Calculated properties

BaMo0.2Sn0.8(PO4)2 (C2/m), random alloy by r2SCAN+U → enthalpy of mixing 0.3 meV atom⁻¹, mixing enthalpy interaction parameter 0.019 eV per shared site, density ρ 4.30 g/cm³, relative excess volume V^E/V_Vegard 0.0 %
Rb3Cl2Br (P-3m1) by GGA-PBEsol → lowest zone-center optical phonon frequency (negative if imaginary) 50.69 cm⁻¹, average ε∞ 2.465, polarization-averaged long-wavelength refractive index 1.570, birefringence (ne − no) -0.001
Mn₃MoHf₂ (R-3m) by r²SCAN → B0 153 GPa
AlN (Fm-3m) by r²SCAN → electron density-of-states effective mass 0.87 m0, CB effective density of states at room temperature 2e+19 cm^-3, CB1–CB2 separation 0.44 eV, effective mass of a hole (m*h) 0.99 m0, m*_DOS,h 3.1 m0, VB effective density of states at room temperature 1.4e+20 cm^-3